At the rVV10 level, 1T-palladium diselenide shows a unit-cell volume (3 atoms) of 63.09 Å³.
At the DFT-PBE level, wurtzite AlAs [P63mc] shows a unit-cell volume of 94.34 Å³ and a number of atoms in the cell of 4.
At the vdW-DF-cx level, HfMoN2 [No. 187] shows a unit-cell volume (Z = 1) of 42.91 Å³.
At the DFT-r2SCAN level, As27Ga26W [No. 216] shows a unit-cell volume of 4927 Å³ and a number of atoms in the cell of 216.
At the DFT-HSE06 level, Ca5S4Se [No. 12] shows a unit-cell volume of 475.4 Å³ and a number of formula units Z of 2.
At the r²SCAN+rVV10 level, BiGe2Te6Tl [No. 146] shows a unit-cell volume (hexagonal axes, Z = 3) of 984.0 Å³.
According to r²SCAN+rVV10, Br7IrPt [No. 65] has a unit-cell volume of 662.6 Å³ and a number of formula units Z of 2.
At the DFT-r2SCAN level, YbFe4Al8 [I4/mmm] shows a unit-cell volume of 378.8 Å³ and a number of atoms in the cell of 26.